cubic UAl2 (#227)
functional: r²SCAN
mean atoms-in-molecules (AIM) basin volume for U: 23.7 Å3
mean atoms-in-molecules (AIM) basin volume for Al: 17.7 Å3

tetragonal NiBi4 (#125)
functional: r2SCAN+rVV10
mean atoms-in-molecules (AIM) basin volume for Ni: 15.1 Å3
mean atoms-in-molecules (AIM) basin volume for Bi: 29.7 Å3

monoclinic Ca2LaSbO6 (#7)
functional: r²SCAN
mean atoms-in-molecules (AIM) basin volume for Ca: 11.7 Å3
mean atoms-in-molecules (AIM) basin volume for La: 18.4 Å3
mean atoms-in-molecules (AIM) basin volume for Sb: 8.8 Å3
mean atoms-in-molecules (AIM) basin volume for O: 14.3 Å3

orthorhombic ordered Cu2Se2.5S0.5 (#59)
functional: r²SCAN
mean atoms-in-molecules (AIM) basin volume for Cu: 12.6 Å3
mean atoms-in-molecules (AIM) basin volume for Se: 24.2 Å3
mean atoms-in-molecules (AIM) basin volume for S: 21.5 Å3